crystal  symmetry  method  result
CoO2  P-4m2  r2SCAN+U+rVV10  conventional cell volume (Z = 1) 35.13 Å³
tetragonal K2FeF5  No. 123  HSE  conventional cell volume 143.4 Å³; number of atoms in the cell 8
orthorhombic FeSeO4  No. 63  r2SCAN+U  conventional cell volume (Z = 4) 303.1 Å³
rhombohedral ScInN2  No. 166  DFT-LDA  conventional cell volume (hexagonal axes) 138.2 Å³; number of formula units Z 3; volume per atom 11.52 Å³
tetragonal Ta3Mo3N4  No. 99  r²SCAN  conventional cell volume 115.7 Å³; number of formula units Z 1
orthorhombic Mn5As2Se2  No. 66  r²SCAN  conventional cell volume 801.0 Å³; number of formula units Z 4; volume per atom 22.25 Å³
trigonal InSnSb  No. 156  HSEsol  conventional cell volume 84.60 Å³; number of atoms in the cell 3
TiN  -  GGA-PBE  conventional cell volume 77.02 Å³; number of formula units Z 4; volume per atom 9.628 Å³
trigonal WVSi2C4  No. 156  GGA-PBEsol  conventional cell volume (Z = 1) 88.90 Å³
orthorhombic InGa3As4  No. 38  SevenNet-0 (machine-learned potential)  conventional cell volume (16 atoms) 403.6 Å³; volume per atom 25.23 Å³
rhombohedral CuNiAl12  No. 148  r²SCAN  conventional cell volume (hexagonal axes, Z = 3) 628.3 Å³; volume per atom 14.96 Å³
cubic TiS2  Fd-3m  DFT-LDA  conventional cell volume 861.0 Å³; number of formula units Z 16; volume per atom 17.94 Å³
WMoS2Te2  Pm  PBE+D3(BJ)  conventional cell volume (12 atoms) 255.7 Å³
Pb4ZnSe5  R-3m  r²SCAN  conventional cell volume (hexagonal axes, 30 atoms) 814.1 Å³
tetragonal CaSiN  No. 129  r²SCAN  conventional cell volume (6 atoms) 88.86 Å³
orthorhombic TiCrTa2O8  No. 44  GGA-PBEsol  conventional cell volume 262.1 Å³; number of formula units Z 2
AuCu2In  P3m1  r²SCAN  conventional cell volume (4 atoms) 64.33 Å³
cubic BeCd3S4  No. 215  r²SCAN  conventional cell volume (8 atoms) 177.1 Å³
PtS2  Fd-3m  PET-OMAD-S (machine-learned potential)  conventional cell volume (Z = 16) 986.1 Å³; volume per atom 20.54 Å³
orthorhombic SrPtIr2O6  No. 65  r²SCAN  conventional cell volume 243.8 Å³; number of atoms in the cell 20
ZrAu2  I4/mmm  GGA-PBEsol  conventional cell volume 109.6 Å³; number of atoms in the cell 6
rhombohedral CuCrS2  No. 160  MACE-MPA-0 (machine-learned potential)  conventional cell volume (hexagonal axes, 12 atoms) 199.9 Å³
MgSO4  I41/amd  r²SCAN  conventional cell volume 244.3 Å³; number of formula units Z 4
cubic SrB6  No. 221  r²SCAN  conventional cell volume 73.62 Å³; number of atoms in the cell 7